According to r²SCAN, a neutral Au vacancy (V_Au) in Au2HfAl in Fm-3m, no. 225 (Au-rich regime) has an energy of formation of 0.8 eV.

At the r²SCAN level, a neutral Bi vacancy (V_Bi) in BiRhSe in P213, no. 198 (Bi-rich regime) shows an energy of formation of 3.2 eV.

At the HSE06 level, a neutral P vacancy (V_P) (10-fold site) in Ni12P5 in P-1, no. 2 (34-atom supercell, P-rich conditions) (remark: doubtful: it includes the strain energy of another functional's geometry) shows an energy of formation of 2.4 eV.

At the r2SCAN+rVV10 level, a neutral Sn vacancy (V_Sn) in Rb2Sn2Te3 in P21/c, no. 14 (Sn-rich regime) shows an energy of formation of 0.9 eV.

According to MACE-MPA-0 (machine-learned potential), a neutral Sn vacancy (V_Sn) in CaSn2Sb in P4/mmm, no. 123 (32-atom supercell, referenced to the pure elements) has an energy of formation of 0.2 eV.

According to r²SCAN, a neutral Au vacancy (V_Au) (next to 5 In and 1 Sb) in Au4In3Sb in I4/mmm, no. 139 (32-atom supercell, referenced to the pure elements) has an energy of formation of 0.7 eV.

At the r²SCAN level, a neutral Nb vacancy (Vac_Nb) in Nb4V2Si5 in Ibam, no. 72 (Nb-rich chemical potentials, position 8j, (x, y, z) = (0.25, 0.44, 0)) shows an energy of formation of 2.6 eV.

According to mBEEF, a neutral Zn-on-Mg antisite (Zn_Mg) in MgCdZnO3 in P-4m2, no. 115 (48-atom supercell, referenced to the pure elements) (remark: doubtful: it includes the strain energy of another functional's geometry) has an energy of formation of 2.6 eV.

At the r²SCAN level, a neutral Zr vacancy in HfZr2Zn3 in P4/mmm (24-atom cell, from the pure elements) shows an energy of formation of 2.4 eV.

According to PET-OMat-S+D3(BJ) (machine-learned potential), a neutral In-on-Al antisite (In_Al) in InGa2AlS6 in C2/c, no. 15 (40-atom supercell, referenced to the pure elements) has an energy of formation of 1.2 eV.

At the SevenNet-0 (machine-learned potential) level, a neutral Ti vacancy (Vac_Ti) (site 3 of 3) in Ti3VWC5 in R3m, no. 160 (40-atom supercell, referenced to the pure elements) shows an energy of formation of 6.4 eV.

According to r2SCAN+rVV10, a neutral Zn-on-Y antisite (Zn_Y) (8-fold site) in Y4FeZn3 in P4/mmm, no. 123 (32-atom supercell, referenced to the pure elements) (remark: doubtful: this method may have relaxed the cell to another structure than the given one) has an energy of formation of 0.1 eV.

At the OFR2 level, a neutral S vacancy (V_S) in baryte (BaSO4) (48-atom supercell, referenced to the pure elements) (remark: doubtful: it includes the strain energy of another functional's geometry) shows an energy of formation of 12.5 eV.

According to r²SCAN, a neutral As vacancy (V_As) in Sc2AsSe in P63/mmc, no. 194 (As-rich regime) has an energy of formation of 4.3 eV.

At the GGA-PBEsol level, a neutral Ca-on-Zn antisite (Ca_Zn) in Ca2Rh3Zn in R-3m, no. 166 (24-atom supercell, referenced to the pure elements) shows an energy of formation of 1.7 eV.

At the GGA-PBEsol level, a neutral S-on-Mg antisite (S_Mg) in BaMg2S3 in Immm, no. 71 (30-atom supercell, referenced to the pure elements) shows an energy of formation of 4.1 eV.